First-principles data

Task: estimate the r2SCAN meta-GGA result for Ti₆MnAs₂ (No. 189).
Answer: theoretical band gap 0.00 eV

Task: estimate the r2SCAN meta-GGA result for La3NiRh2Sn3 (P-62m).
Answer: theoretical band gap 0.00 eV

Task: estimate the HSE06 hybrid DFT result for ThMo₆Te₆Se₂ (No. 148).
Answer: theoretical band gap 0.98 eV

Task: estimate the HSEsol result for Ti₂SSeTe₂ (No. 156).
Answer: theoretical band gap 0.00 eV

Q: What does HSE06 hybrid DFT give for GdSiO₃(OH) (No. 14)?
A: The theoretical band gap is 6.44 eV.

Task: estimate the TPSS result for AgPtB (No. 187) (superlattice, 2/2 stacking).
Answer: theoretical band gap 0.00 eV

Q: What does HSE06 hybrid DFT give for Pb3ZnSSe3 (Amm2) (at 2 GPa)?
A: The theoretical band gap is 0.69 eV.

Q: What does r2SCAN+rVV10 give for C13H9N3O6S4 (P-1)?
A: The theoretical band gap is 0.41 eV.